| compound | space group | case | functional | remark | result | observed |
|---|---|---|---|---|---|---|
| Ni₂CoAuSe₈ | C2/m, No. 12 | - | PET-OMat-S (machine-learned potential) | - | lowest optical phonon at the zone centre (negative if imaginary) 72.14 cm⁻¹ | - |
| CaAuIn | Pnma, No. 62 | (210)-oriented surface, Au termination above Ca | r2SCAN | - | outer atoms move out from slab middle (Au) -0.39 Å | - |
| Fe₈Ir | I4/mmm, No. 139 | - | PBEsol | - | resistivity at 300 K 11.0 μΩ cm | - |
| ZnIn2Se4 | P-42m | - | HSE06 | - | calculated band gap 1.85 eV | ZnIn2Se4 (defect chalcopyrite, I-4): band gap = 1.82 eV (298 K) |
| thorium monoselenide | Pm3̄m, No. 221 | (110)-oriented surface, 10.2 Å thick | HSEsol | - | calculated band gap 0.00 eV | bulk ThSe (Fm-3m): band gap = 0 eV (a metal, no gap) |
| Sr₂MgGa₂As₄ | C2/m, No. 12 | - | r2SCAN | - | density of states within about 0.2 eV of the Fermi level 0.078 states/eV per atom | - |
| beryllium metaphosphate | I4̄2d, No. 122 | - | a fit to the RPA's screening (on r²SCAN's bands) | - | inverse range of the screening 1.40 Å⁻¹ | - |
| Rh₂Al₅ | P6₃/mmc, No. 194 | - | r2SCAN | - | plasma frequency 2.52 eV; rms Fermi velocity 6.53 ×10⁵ m/s; resistivity times mean free path 51.2 ×10⁻¹⁶ Ω m²; lowest plasma frequency 2.09 eV; highest plasma frequency 2.71 eV; resistivity times mean free path along best axis 45.5 ×10⁻¹⁶ Ω m² | - |
| Ti₂GeSi₂ | Immm, No. 71 | keeping the Ti₂PtSi₂ lattice | AM05 | - | density of states within about 0.2 eV of the Fermi level 0.685 states/eV per atom | - |
| RbNaSn₂As₂ | P3m1, No. 156 | - | r²SCAN+rVV10 | - | volume 29.8 Å³/atom | - |
| Na2NiCoF6 | P21/c | - | r²SCAN+U | - | electrons per atom (filled shells, Ni 3d) 8.2; band centre from the valence band top (filled shells, Ni 3d) -2.56 eV; electrons per atom (filled shells, Co 3d) 7.1; band centre from the valence band top (filled shells, Co 3d) -2.16 eV; electrons per atom (filled shells, F 2p) 5.8; band centre from the valence band top (filled shells, F 2p) -3.87 eV | - |
| LiAgO | I4/mmm, No. 139 | - | HSE06 | - | calculated band gap 2.39 eV | - |
| TlGa3Cl8 | C2/m | - | r²SCAN+rVV10 | - | electron effective mass 1.40 m_e | - |
| AgCu₂TaSe₄ | P4̄2m, No. 111 | Sr_Ag defect | r²SCAN+rVV10 with HSE06 band edges | - | unpaired electrons (charge +1) 0.00; unpaired electrons (charge 0) 1 | - |
| Cu₂SiTe₃ | Cc, No. 9 | Hᵢ defect | HSE06 | - | transition level above valence band (0/-1) 0.03 eV; transition level below conduction band (0/-1) 0.84 eV | - |
| BaSrCeHfO₆ | P1̄, No. 2 | - | HSE06 | - | calculated band gap 4.24 eV | - |
| Rb₂HPO₄ | P2₁, No. 4 | - | r2SCAN | - | calculated band gap 5.01 eV | - |
| C₁₀H₆CoN₆NaO₈ | P1̄, No. 2 | - | r²SCAN+rVV10 | - | isochoric specific heat at 298 K 0.880 J/(g K) | - |
| Np₂NCl₃ | C2/m, No. 12 | - | r²SCAN+U | - | electrons per atom (filled shells, Np 6d) 1.4; band centre from the valence band top (filled shells, Np 6d) -3.93 eV; electrons per atom (filled shells, Np 5f) 4.1; band centre from the valence band top (filled shells, Np 5f) -0.78 eV; electrons per atom (filled shells, N 2p) 3.9; band centre from the valence band top (filled shells, N 2p) -2.73 eV | - |
| Tl₂Mg₂(SO₄)₃ | P2₁3, No. 198 | (111)-oriented surface | r2SCAN | may be polar | surface energy 0.66 J/m2 | - |
| SnSbAsSe | R3m, No. 160 | recoil-free γ-ray resonance absorption by antimony-121 | r²SCAN+rVV10 | - | isomer shift against InSb (Sb) -2.59 mm/s; quadrupole coupling (Sb) 8.07 mm/s; field gradient Vzz (Sb) -18.4 ×10²¹ V/m²; field gradient's asymmetry (Sb) 0.00 | - |
| Mg₃Te₂Se | Cc, No. 9 | Li_Mg defect, Wyckoff position 4a (0, 0.07, 0) | r²SCAN+rVV10 with HSE06 band edges | further charges may be stable | emission width at 300 K (electron capture at charge 0) 0.44 eV | - |
| Mo6GeSi | Pm-3 | - | r2SCAN | - | interband ε2 (0.5 eV) 83; interband ε2 (0.75 eV) 40; interband ε2 (1 eV) 34; interband ε2 (1.25 eV) 29; interband ε2 (1.5 eV) 27; interband ε2 (2 eV) 32 | - |
| RhNi | I41/amd | - | r2SCAN | doubtful: a missing or small moment may come from starting with too little spin, or none | density of states within about 0.2 eV of the Fermi level 1.522 states/eV per atom | - |